Computed values

Formula & Theory & Remark & Result \\
\hline
In$_{0.375}$Al$_{0.625}$As$_{0.75}$P$_{0.25}$/InP, (001) orientation, at the in-plane lattice constant of InP & HSE06+SOC & - & electron barrier from the first layer into the second -0.497 eV; hole barrier from the first layer into the second 0.130 eV; computed first layer's gap 1.751 eV; computed second layer's gap 1.384 eV \\
β-(Al$_{0.125}$Ga$_{0.875}$)$_2$O$_3$/β-(In$_{0.125}$Ga$_{0.875}$)$_2$O$_3$, (010) orientation, at the in-plane lattice constant of β-Ga$_2$O$_3$ & a dielectric-dependent hybrid+SOC & - & electron barrier from the first layer into the second -0.458 eV; computed first layer's gap 5.240 eV; computed second layer's gap 4.846 eV \\
ZnCdTe (12.5% Zn)/Hg$_{0.3125}$Mg$_{0.6875}$S$_{0.3125}$Te$_{0.6875}$, (001) orientation, at the in-plane lattice constant of Zn$_{0.25}$Cd$_{0.75}$Te & HSE06+SOC & - & electron barrier from the first layer into the second -0.0382 eV; hole barrier from the first layer into the second 0.280 eV; computed first layer's gap 1.30 eV; computed second layer's gap 1.55 eV \\
Ba0.5Ca0.5SnO3/LaScO3 on Ba0.5Ca0.5SnO3(001) & a dielectric-dependent hybrid+SOC & this method failed a lab check: barrier for electrons & electron barrier from the first layer into the second 2.864 eV \\
InAsP (50% P)/InAlAs (50% In), (001) orientation, at the in-plane lattice constant of InP & HSE06+SOC & - & electron barrier from the first layer into the second 0.457 eV; hole barrier from the first layer into the second 0.138 eV; computed first layer's gap 0.834 eV; computed second layer's gap 1.429 eV \\
Sr$_{0.5}$Pb$_{0.5}$Hf$_{0.75}$Sn$_{0.25}$O$_3$/PbZr$_{0.25}$Hf$_{0.75}$O$_3$, (001) orientation, at the in-plane lattice constant of SrHf$_{0.75}$Ti$_{0.25}$O$_3$ & a dielectric-dependent hybrid+SOC & this method failed a lab check: barrier for electrons & electron barrier from the first layer into the second -1.287 eV \\
Hg$_{0.4375}$Cd$_{0.5625}$S$_{0.0625}$Se$_{0.9375}$/ZnTe, (001) orientation, at the in-plane lattice constant of ZnTe & HSE06+SOC & - & electron barrier from the first layer into the second 1.835 eV; hole barrier from the first layer into the second -0.482 eV; computed first layer's gap 0.637 eV; computed second layer's gap 1.989 eV \\
β-(Al0.625Ga0.375)2O3/β-(Al0.75Ga0.25)2O3, (010) orientation, at the in-plane lattice constant of β-(Al0.625Ga0.375)2O3 & a dielectric-dependent hybrid+SOC & - & electron barrier from the first layer into the second 0.188 eV; computed first layer's gap 6.737 eV; computed second layer's gap 7.003 eV \\
Al$_{0.875}$Ga$_{0.125}$As$_{0.1875}$Sb$_{0.8125}$/GaAsSb (87.5% Sb), (110) orientation, at the in-plane lattice constant of GaSb & HSE06+SOC & - & electron barrier from the first layer into the second -0.602 eV; hole barrier from the first layer into the second -0.451 eV; computed first layer's gap 1.443 eV; computed second layer's gap 0.390 eV \\
InGaSb (43.75% In)/In$_{0.125}$Al$_{0.8125}$Ga$_{0.0625}$Sb, (001) orientation, at the in-plane lattice constant of GaSb & HSE06+SOC & - & electron barrier from the first layer into the second 0.554 eV; hole barrier from the first layer into the second 0.438 eV; computed first layer's gap 0.326 eV; computed second layer's gap 1.32 eV \\
AlPSb (62.5% Sb)/In$_{0.875}$Ga$_{0.125}$P$_{0.4375}$Sb$_{0.5625}$, (001) orientation, at the in-plane lattice constant of GaSb & HSE06+SOC & - & electron barrier from the first layer into the second -0.387 eV; hole barrier from the first layer into the second -0.295 eV; computed first layer's gap 1.12 eV; computed second layer's gap 0.439 eV \\
In$_{0.5}$Al$_{0.25}$Ga$_{0.25}$As/InGaAs (81.25% In), (001) orientation, at the in-plane lattice constant of InP & HSE06+SOC & - & electron barrier from the first layer into the second -0.367 eV; hole barrier from the first layer into the second -0.225 eV; computed first layer's gap 1.013 eV; computed second layer's gap 0.421 eV \\
Si0.90625Sn0.09375/Si0.75Ge0.25 on Si(001) & HSE06+SOC & - & electron barrier from the first layer into the second 0.108 eV; computed first layer's gap 0.693 eV; computed second layer's gap 0.935 eV \\
Cd0.4375Mg0.5625Se0.625Te0.375/Hg0.375Cd0.625S0.625Te0.375 on GaSb(001) & HSE06+SOC & - & electron barrier from the first layer into the second -1.026 eV; hole barrier from the first layer into the second -0.240 eV; computed first layer's gap 2.022 eV; computed second layer's gap 0.756 eV \\
MgS/ZnMgS (12.5% Zn), (110) orientation, at the in-plane lattice constant of GaAs & HSE06+SOC & - & electron barrier from the first layer into the second -0.128 eV; hole barrier from the first layer into the second -0.179 eV; computed first layer's gap 4.532 eV; computed second layer's gap 4.225 eV \\
PbTiO$_3$/LaAl$_{0.25}$Lu$_{0.75}$O$_3$, (001) orientation, at the in-plane lattice constant of KTaO$_3$ & a dielectric-dependent hybrid+SOC & this method failed a lab check: barrier for electrons & electron barrier from the first layer into the second 3.641 eV \\